[optB86b-vdW] alpha-Zn3P2 (space group P42/nmc): conventional cell volume = 738.0 Å³, number of atoms in the cell = 40, volume per atom = 18.45 Å³